{"formula": "monoclinic CoGeLa2", "sg": "P21/m, no. 11", "xc": "r2SCAN+SOC", "μ_orb of Co (spins ∥ b) [μB]": 0.074}
{"formula": "Mn2NbAl", "sg": "Fm-3m", "xc": "r2SCAN+SOC", "niobium orbital moment m_orb for S ∥ a [μB]": -0.018}
{"formula": "cubic CrSiV6", "sg": "Pm-3, no. 200", "xc": "r2SCAN+SOC", "vanadium orbital moment m_orb for S ∥ a [μB]": -0.003, "chromium orbital moment m_orb for S ∥ a [μB]": -0.017}
{"formula": "tetragonal FeRuTaTi", "sg": "P4mm, no. 99", "xc": "r2SCAN+SOC", "mL(Ti) with spins along the c direction [μB]": -0.004, "mL(Ta) with spins along the c direction [μB]": -0.009, "mL(Fe) with spins along the c direction [μB]": 0.041, "mL(Ru) with spins along the c direction [μB]": 0.001}
{"formula": "rhombohedral Co2LaRu", "sg": "R-3m, no. 166", "xc": "r2SCAN+SOC", "mL(Co) with spins along the c direction [μB]": 0.044, "mL(Ru) with spins along the c direction [μB]": 0.007, "cobalt orbital moment m_orb for S ∥ a [μB]": 0.078}
{"formula": "tetragonal Co4Fe5", "sg": "I4/mmm, no. 139", "xc": "r2SCAN+SOC", "mL(Co) with spins along the c direction [μB]": 0.066, "cobalt orbital moment m_orb for S ∥ a [μB]": 0.064}
{"formula": "Ti2Mn2IrPtAl2", "sg": "P-4m2", "xc": "r2SCAN+SOC", "mL(Ir) with spins along the c direction [μB]": 0.001}
{"formula": "monoclinic Tl2Cu(CO3)2 (thallium copper carbonate)", "sg": "P21/c, no. 14", "xc": "r2SCAN+SOC", "orbital contribution to the Cu magnetic moment with spins oriented along [1 0 0.04] [μB]": 0.024, "orbital contribution to the Cu magnetic moment with spins oriented along [0.38 0 1] [μB]": 0.039}
{"formula": "tetragonal AlCo2Zn", "sg": "P4/mmm, no. 123", "xc": "r2SCAN+SOC", "Co orbital magnetic moment (spin quantization axis along [110]) [μB]": 0.048}
{"formula": "Ti2Co3Si", "sg": "P63/mmc", "xc": "r2SCAN+SOC", "mL(Ti) with spins along the c direction [μB]": -0.001}
{"formula": "orthorhombic Ni6PtRh5", "sg": "Immm, no. 71", "xc": "r2SCAN+SOC", "mL(Pt) with spins along the c direction [μB]": 0.127}
{"formula": "rhombohedral Se8TiV3", "sg": "R-3m, no. 166", "xc": "r2SCAN+SOC", "mL(Ti) with spins along the c direction [μB]": 0.003, "mL(V) with spins along the c direction [μB]": -0.027, "titanium orbital moment m_orb for S ∥ a [μB]": -0.001, "vanadium orbital moment m_orb for S ∥ a [μB]": -0.020}